DFT results

formula; space group; functional; cell volume V [Å³]; number of atoms in the cell
AlGaN₃Y; Cm; GGA-PBE; 326.1; 24